Calculated properties

Crystal & Space group & System & Functional & Remark & Formation energy [eV/atom] & experiment \\
\hline
MgPd₂Zn₂ & P4/mbm & - & DFT (r2SCAN) & - & -0.48 & - \\
T2-Mo₅SiB₂ & - & - & DFT (r2SCAN) & - & -0.42 & - \\
Cs₂VSeS₂ & C2/m & - & r2SCAN+rVV10 & - & -1.39 & - \\
BaCuSn & C2/m & - & DFT-PBEsol & - & -0.42 & - \\
MoAg₂Co & Cmcm & - & DFT-PBEsol & - & 0.53 & - \\
NiCrRhO₄ & Imma & - & r2SCAN+U & - & -1.53 & - \\
Mg2CdTeSe2 & Cmc21 & - & hybrid DFT (HSE06) & - & -1.10 & - \\
K₃Li₂NbF₉ & P3̄m1 & - & DFT (r2SCAN) & - & -3.16 & - \\
Ag₂As₂SeS & Pc & - & SevenNet-l3i5 (machine-learned potential) & doubtful: it includes the strain energy of another functional's geometry & 0.05 & - \\
InSn₂ & Fmmm & - & vdW-DF-cx & - & -0.03 & - \\
Hf₂TiPd₄Sb₄ & Pm & - & DFT (r2SCAN) & - & -0.63 & - \\
HfVS₂Se₂ & Cm & 2D sheet, 1L nanosheet & DFT (LDA) & doubtful: it includes the strain energy of another functional's geometry & -1.05 & - \\
In₅AlP₆ & P3m1 & - & DFT (LDA) & - & -0.26 & - \\
InCu₅ & P3̄m1 & - & DFT (r2SCAN) & - & 0.22 & - \\
orthorhombic SiP & Cmc2₁ & - & AM05 & it relaxed far from the starting structure & -0.17 & formation enthalpy = -61.9 kJ/mol (298 K) \\
Mg3Cd5C4 & P-43m & - & DFT-PBEsol & - & 0.74 & - \\
CoIn₂ & P4/mmm & - & r2SCAN+rVV10 & doubtful: it includes the strain energy of another functional's geometry & 0.04 & - \\
Sr₂Cu(HSeO₃)₂(SeO₃)₂ & P1̄ & - & DFT (r2SCAN) & - & -1.45 & - \\
Zr₂TiAu & P4₂/mmc & - & MS-B86bl & doubtful: it includes the strain energy of another functional's geometry & -0.39 & - \\
Rb2BaCd2O4 & C2/m & - & DFT (LDA) & - & -1.70 & - \\
CeBiOS₂ & P4/nmm & - & r2SCAN+rVV10 & - & -1.95 & - \\
K₂Pd(CO₃)₂ & C2/m & - & DFT (r2SCAN) & - & -1.55 & - \\
GaB₂NP₂ & P3m1 & - & PET-OMAD-S (machine-learned potential) & - & -0.48 & - \\
Nb₅Si₃P & P6₃/mcm & - & DFT (r2SCAN) & - & -0.69 & - \\
CdZnIn4O8 & R3m & - & hybrid DFT (HSE06) & - & -1.50 & - \\
SrCaNb2O6 & P4/mmm & 1 + 1 superlattice & DFT-PBEsol & - & -2.87 & - \\
La₂Ni₂Zn & Immm & - & BEEF-vdW & - & -0.39 & - \\
SrCa₂PdN & P4/mmm & - & DFT (r2SCAN) & - & -0.67 & - \\
InScO₂ & R3̄m & - & SevenNet-l3i5 (machine-learned potential) & - & -1.72 & - \\
CaNi₃Al₂ & P6/mmm & - & DFT (r2SCAN) & - & -0.47 & - \\
YRh4Ag & F-43m & - & DFT (r2SCAN) & - & -0.32 & - \\
Sc₂GeBr₂ & R3̄m & - & r2SCAN+rVV10 & - & -1.53 & - \\